DFT results

[r2SCAN with HSE06 band edges] pyrochlore lanthanum hafnate, interstitial oxygen (O_i) (remark: further charges may be stable): N_unpaired (q = +1) = 1, N_unpaired (q = 0) = 0.00, N_unpaired (q = -2) = 0.00
[DFT (r2SCAN)] CoPt4 [I4/mmm], neutral cobalt monovacancy (V_Co), Co-rich growth conditions: defect formation energy = 1.62 eV
[DFT (r2SCAN)] Ba2HfIrO6 [Fm-3m]: mean-field critical temperature = 334 K, ΘCW = 334 K, magnon bandwidth W = 241 meV
[DFT (r2SCAN)] Mg4RhPd2 [Cmmm]: mean Bader charge on magnesium atoms = 1.53 e, mean Bader charge on rhodium atoms = -2.09 e, mean Bader charge on palladium atoms = -2.01 e
[DFT (r2SCAN)] AgAl3 [P2/c]: reflectance (λ = 450 nm) = 77 %, reflectance (λ = 550 nm) = 79 %, reflectance (λ = 633 nm) = 79 %, reflectance (λ = 650 nm) = 79 %
[DFT (r2SCAN)] Ti8C3Sb2N3 [P-3m1]: plasma energy ħω_p = 3.80 eV, rms band velocity at the Fermi level = 3.52 ×10⁵ m/s, interconnect figure of merit ρλ = 14.2 ×10⁻¹⁶ Ω m², minimum plasma frequency = 2.62 eV, largest principal value of ωp = 4.28 eV, ρ × λ (best axis) = 11.6 ×10⁻¹⁶ Ω m²
[r2SCAN+rVV10] BaYAuSe3 [P21/m]: volume = 27.3 Å3/atom
[DFT (r2SCAN)] Ba7Sc(BO3)6 [R-3]: vibrational Helmholtz energy A_vib at 50 K = 79 meV atom⁻¹, vibrational Helmholtz energy A_vib at 100 K = 76 meV atom⁻¹, vibrational Helmholtz energy A_vib at 200 K = 63 meV atom⁻¹, vibrational Helmholtz energy A_vib at 298 K = 43 meV atom⁻¹, vibrational Helmholtz energy A_vib at 600 K = -52 meV atom⁻¹, vibrational Helmholtz energy A_vib at 1000 K = -230 meV atom⁻¹
[r2SCAN+rVV10] Sr2ZnBiSb [Cmc21], Sb-121 Moessbauer spectrometry: Sb isomer shift relative to InSb = 1.13 mm/s, e²qQ for Sb = 7.48 mm/s, principal component of the electric field gradient at the antimony site = -17.1 ×10²¹ V/m², ηQ(Sb) = 0.78
[r2SCAN+rVV10 with HSE06 band edges] β-indium monoselenide, bromine substituting for selenium (Br_Se): (1+/0) charge transition level above the VBM = 1.18 eV, (1+/0) charge transition level below the CBM = 0.02 eV
[r2SCAN+rVV10] K2SbOF5 [Cm]: volume = 14.9 Å3/atom
[r2SCAN+rVV10] Ag2BeSnSe4 [I-42m]: volume = 24.1 Å3/atom